DFT (r2SCAN) gives Th₇Os₃ (P6₃mc, #186) a DOS at EF of 0.93 per eV per atom. hybrid DFT (HSE06) predicts that Ruddlesden–Popper Ba₃Zr₂O₇ has a ΔEf of -3.29 eV/atom. DFT (r2SCAN) gives Sr₂Cu₃O₅ (Cmmm, #65) an average self-force constant of Sr of 120 N/m, an average self-force constant of Cu of 227 N/m and an average self-force constant of O of 149 N/m. DFT (PBEsol) gives CsGaSe₂ (C2/c, #15) (remark: without LO-TO splitting) a highest optical phonon frequency at Γ of 283 1/cm. r2SCAN shifted to the HSE06 gap predicts that LiAmF₄ (I4₁/a, #88) has an ordinary-ray index of refraction at a wavelength of 589 nm of 1.54 and a refractive index at 589 nm for light polarized along c of 1.56. DD-RSH-CAM gives aluminum sulfide (Cc, #9) a computed difference between the lowest direct and fundamental band gaps (E_dir − Eg) in DD-RSH-CAM of 0.03 eV. r2SCAN+rVV10 gives amorphous titanium gallium lanthanum hafnium oxide (Ga/(Ti+Ga+La+Hf) = 0.13, La/(Ti+Ga+La+Hf) = 0.12, Hf/(Ti+Ga+La+Hf) = 0.1) (remark: a learned potential made the glass; this method failed its lab check; its conductivities tend to be low) a thermal conductivity at 600 K from Allen-Feldman theory of 1.20 W/mK. DFT (r2SCAN) predicts that Cu3AuZn4 (P4/mmm) has a ΔEf of -0.13 eV/atom.